Calculated properties

[HSE06+SOC] K2Ag4S3 [#12], holes: maximum PF/τ at room temperature = 7.6 ×10¹⁰ W/(m K² s), maximum PF/τ at 600 K = 16 ×10¹⁰ W/(m K² s), maximum PF/τ at 900 K = 22 ×10¹⁰ W/(m K² s)